First-principles data

- Rb3MnO4 (rubidium manganese oxide) (space group I-42m): DFT-PBEsol (remark: other calculations of this phase find no net moment) total magnetic moment 2.0 μB per formula unit
- Sc2TaC3 (scandium tantalum carbide) (space group Immm): DFT (r2SCAN) magnetic moment 0.00 μB per formula unit
- Ag-Ni compound Ag4Ni (space group C2/m): DFT (r2SCAN) (remark: doubtful) net magnetisation 0.49 μB per formula unit
- LuYCl6 (space group R-3): DFT (r2SCAN) net moment per formula unit 0.00 μB
- Co3Al2Si (cobalt aluminum silicide) (space group P-3m1): DFT (r2SCAN) net magnetic moment 1.47 μB/formula unit
- Tl3TaS4 (thallium tantalum sulfide) (space group P63): DFT (r2SCAN) net magnetic moment 0.00 μB per formula unit
- TiIrCoAl (space group F-43m): MN12-SX (remark: other calculations of this phase find no net moment) total spin moment 1.00 μB per formula unit
- La2SnBr2 (lanthanum tin bromide) (space group R-3m): rev-vdW-DF2 magnetic moment per formula unit 0.00 μB